Within r²SCAN, monoclinic CaZnTi₂O₆ (space group C2/c) is found to have a bulk over shear modulus of 2.31, a longitudinal sound speed of 6.20 km/s, a transverse sound speed of 3.25 km/s, a mean sound speed of 3.64 km/s, a Debye temperature of 453 K and a minimum lattice thermal conductivity of 1.2 W/(m K).
Within r²SCAN, tetragonal BaNiIn₃ (space group I4mm) (remark: metallic, and in good metals electrons carry most of the heat) is found to have a bulk over shear modulus of 2.13, a longitudinal sound speed of 3.54 km/s, a transverse sound speed of 1.90 km/s, a mean sound speed of 2.13 km/s, a Debye temperature of 214 K and a minimum lattice thermal conductivity of 0.47 W/(m K).
Within r²SCAN, Sc5AgZn4 (space group P4/mmm) (remark: metallic, and in good metals electrons carry most of the heat) is found to have a bulk over shear modulus of 1.74, a longitudinal sound speed of 5.30 km/s, a transverse sound speed of 3.03 km/s, a mean sound speed of 3.36 km/s, a Debye temperature of 377 K and a minimum lattice thermal conductivity of 0.89 W/(m K).
orthorhombic Ni₃S₂ (space group Cmcm) was studied in r²SCAN (remark: metallic, and in good metals electrons carry most of the heat), where its bulk over shear modulus equals 2.53, its longitudinal sound speed equals 5.67 km/s, its transverse sound speed equals 2.88 km/s, its mean sound speed equals 3.23 km/s, its Debye temperature equals 418 K and its minimum lattice thermal conductivity equals 1.2 W/(m K).
Within r²SCAN, Sr2PdSi3 (space group P6/mmm) (remark: metallic, and in good metals electrons carry most of the heat) is found to have a bulk over shear modulus of 1.55, a longitudinal sound speed of 5.41 km/s, a transverse sound speed of 3.19 km/s, a mean sound speed of 3.53 km/s, a Debye temperature of 370 K and a minimum lattice thermal conductivity of 0.81 W/(m K).
Within r²SCAN, hexagonal CaScIn (space group P6₃/mmc) (remark: metallic, and in good metals electrons carry most of the heat) is found to have a bulk over shear modulus of 1.30, a longitudinal sound speed of 4.82 km/s, a transverse sound speed of 2.97 km/s, a mean sound speed of 3.28 km/s, a Debye temperature of 327 K and a minimum lattice thermal conductivity of 0.67 W/(m K).
Sr2MgPd4Zn3 (space group P-4m2) was studied in r²SCAN (remark: metallic, and in good metals electrons carry most of the heat), where its bulk over shear modulus equals 3.06, its longitudinal sound speed equals 4.01 km/s, its transverse sound speed equals 1.91 km/s, its mean sound speed equals 2.15 km/s, its Debye temperature equals 236 K and its minimum lattice thermal conductivity equals 0.59 W/(m K).
CaZrRuO6 (space group P-31c) was studied in r²SCAN, where its bulk over shear modulus equals 2.18, its longitudinal sound speed equals 6.12 km/s, its transverse sound speed equals 3.27 km/s, its mean sound speed equals 3.65 km/s, its Debye temperature equals 460 K and its minimum lattice thermal conductivity equals 1.3 W/(m K).
Within r2SCAN+rVV10, cubic Fr₂TlBiI₆ (space group Fm3̄m) is found to have a bulk over shear modulus of 2.25, a longitudinal sound speed of 2.14 km/s, a transverse sound speed of 1.13 km/s, a mean sound speed of 1.27 km/s, a Debye temperature of 103 K and a minimum lattice thermal conductivity of 0.18 W/(m K).
monoclinic ordered Ge₀.₅Si₀.₅ (space group C2/m) was studied in r²SCAN, where its bulk over shear modulus equals 1.44, its longitudinal sound speed equals 6.35 km/s, its transverse sound speed equals 3.81 km/s, its mean sound speed equals 4.22 km/s, its Debye temperature equals 449 K and its minimum lattice thermal conductivity equals 0.99 W/(m K).
tetragonal SrAg₂Au₄ (space group I4/mmm) was studied in r²SCAN (remark: metallic, and in good metals electrons carry most of the heat), where its bulk over shear modulus equals 3.81, its longitudinal sound speed equals 3.15 km/s, its transverse sound speed equals 1.39 km/s, its mean sound speed equals 1.57 km/s, its Debye temperature equals 171 K and its minimum lattice thermal conductivity equals 0.44 W/(m K).
Within r2SCAN+rVV10, triclinic C₂₀H₂₆MnN₄O₁₂S₂ (space group P1̄) is found to have a bulk over shear modulus of 2.52, a longitudinal sound speed of 4.79 km/s, a transverse sound speed of 2.44 km/s, a mean sound speed of 2.73 km/s, a Debye temperature of 391 K and a minimum lattice thermal conductivity of 1.2 W/(m K).